With r²SCAN shifted to the HSE06 gap, we obtain for O10Sr4Zr3 (Pbca) a refractive index at long wavelengths of 1.95, an electronic permittivity of 3.79, a refractive index at 589 nm of 1.98, a birefringence at long wavelengths of 0.016, a birefringence at 589 nm of 0.017 and a Abbe number of 38.